Simulation summary

Compound	Space group	Case	Theory	Remark	Result
triclinic Sn(IO₃)₄	P-1	Li interstitial (Liᵢ), in equilibrium with the phases into which the crystal would decompose	r2SCAN+rVV10 with HSE06 band edges	further charges may be stable	formation energy with Fermi level at valence band top (charge +1) -1.72 eV; formation energy with Fermi level at valence band top (charge 0) 1.31 eV
tetragonal ordered Sr₀.₅Ca₀.₅Se	P4/nmm	native Se interstitial (Seᵢ), in the growth that favours it most	r2SCAN+rVV10 with HSE06 band edges	-	formation energy with Fermi level at valence band top (charge +2) 1.14 eV; formation energy with Fermi level at valence band top (charge +1) 1.01 eV; formation energy with Fermi level at valence band top (charge 0) 1.35 eV; formation energy with Fermi level at valence band top (charge -2) 7.44 eV
monoclinic Ag₂PO₃F	C2/c	F on the O site (F(O)), site 8f at 0.15 0.15 0.11, in the growth that favours it most	r2SCAN with HSE06 band edges	further charges may be stable	formation energy with Fermi level at valence band top (charge +1) -0.45 eV
monoclinic LaBi₃Se₆	P2₁/m	native Bi interstitial (Biᵢ), in the growth that favours it most	r2SCAN+rVV10 with HSE06 band edges	further charges may be stable	formation energy with Fermi level at valence band top (charge +3) -1.44 eV; formation energy with Fermi level at valence band top (charge +2) -0.52 eV; formation energy with Fermi level at valence band top (charge +1) 0.44 eV; formation energy with Fermi level at valence band top (charge 0) 2.01 eV
tetragonal SrSnO₃	I4/mcm	O vacancy defect (Vac(O)), site 4a at 0 0 0.25, in the growth that favours it most	r2SCAN with HSE06 band edges	-	formation energy with Fermi level at valence band top (charge +2) -3.87 eV
AcCl3	P63/m	Sr on Ac's site, in the growth that favours it most	r2SCAN+rVV10 with HSE06 band edges	further charges may be stable	formation energy with Fermi level at valence band top (charge +1) 1.75 eV; formation energy with Fermi level at valence band top (charge 0) 1.50 eV; formation energy with Fermi level at valence band top (charge -1) 2.91 eV
Cu2ZnGeSe2S2	Pmn21	N on Se's site, in the growth that favours it most	r2SCAN with HSE06 band edges	-	formation energy with Fermi level at valence band top (charge 0) 3.12 eV; formation energy with Fermi level at valence band top (charge -1) 3.17 eV
cubic DyPtSb	F-43m	Sn-on-Sb substitution (Sn(Sb)), in the growth that favours it most	r2SCAN with HSE06 band edges	-	formation energy with Fermi level at valence band top (charge 0) -0.06 eV; formation energy with Fermi level at valence band top (charge -1) -0.05 eV
Sm₂CoScO₆	P2₁/c	Mg replacing Sm, in the growth that favours it most	r2SCAN with HSE06 band edges	further charges may be stable	formation energy with Fermi level at valence band top (charge +1) 2.96 eV; formation energy with Fermi level at valence band top (charge 0) 2.58 eV; formation energy with Fermi level at valence band top (charge -1) 3.26 eV
ScVO2(SeO3)2	P21/c	interstitial V, in the growth that favours it most	r2SCAN with HSE06 band edges	-	formation energy with Fermi level at valence band top (charge +5) -3.14 eV; formation energy with Fermi level at valence band top (charge +4) -2.62 eV; formation energy with Fermi level at valence band top (charge +3) -1.51 eV; formation energy with Fermi level at valence band top (charge +2) -0.28 eV; formation energy with Fermi level at valence band top (charge +1) 2.25 eV; formation energy with Fermi level at valence band top (charge 0) 4.87 eV
triclinic PtSi₃P₂	P1	Si vacancy defect (Vac(Si)), site 1a at 0.2 0.74 0.84, in the growth that favours it most	r2SCAN with HSE06 band edges	further charges may be stable	formation energy with Fermi level at valence band top (charge +2) 2.67 eV; formation energy with Fermi level at valence band top (charge +1) 2.82 eV; formation energy with Fermi level at valence band top (charge 0) 2.79 eV; formation energy with Fermi level at valence band top (charge -1) 3.24 eV; formation energy with Fermi level at valence band top (charge -2) 4.10 eV
SrCa2BiN	P4/mmm	Ca on Sr's site, in the growth that favours it most	r2SCAN+rVV10 with HSE06 band edges	-	formation energy with Fermi level at valence band top (charge 0) -0.04 eV